Q: What does HSE03 give for 4Hb-TaS2 (-2.25% biaxial strain in the (11-20) plane, other dimensions held)?
A: The electronic DOS in a window of about ±0.4 eV centered on the Fermi energy is 0.439 states/eV per atom.

Q: What does HSE06 give for GaAl4As4Sb [Imm2] (on the lattice of InAl4As4Sb)?
A: The calculated minimum direct band gap is 1.629 eV.

Task: estimate the r2SCAN result for Ti3Sn7O20 [Cmmm].
Answer: electron polaron coupling constant α 2.95, electron polaron stabilization energy 245 meV, polaron-renormalized electron effective mass 3.3 m₀ and mean energy of the longitudinal polar phonons 80 meV

Q: What does r2SCAN give for Sr2Fe2OS2F2 [I4/mmm]?
A: The Fe 3d orbital occupancy per atom is 6.3, the occupied Fe 3d band centre relative to the VBM is -3.08 eV, the O 2p orbital occupancy per atom is 5.2, the occupied O 2p band centre relative to the VBM is -5.58 eV, the S 3p orbital occupancy per atom is 5.2 and the occupied S 3p band centre relative to the VBM is -3.25 eV.

Q: What does HSE06 give for Cs2TlNi2F7 [I4/mmm]?
A: The calculated smallest valence-to-conduction band separation at the same k-point is 5.02 eV and the calculated SOC-corrected band gap is 5.00 eV.

Q: What does HSE06 give for Ca2SiTeO7 [Imma]?
A: The calculated band gap Eg is 4.09 eV.

Task: estimate the r2SCAN+U result for Sr3Fe2IrO9 [C2/m].
Answer: me* 1.20 m₀

Measurements on Cs2SeO4 (Pnma) find a refractive index of 1.595 and a refractive index of 1.59 (at 589 nm).
Q: What does r2SCAN shifted to the HSE06 gap give for β-K2SO4-type Cs2SeO4 [Pnma]?
A: The RI at 589 nm (along a) is 1.66, the refractive index at 589 nm for light polarized along b is 1.65 and the refractive index n in the crystallographic c direction at λ = 589 nm is 1.65.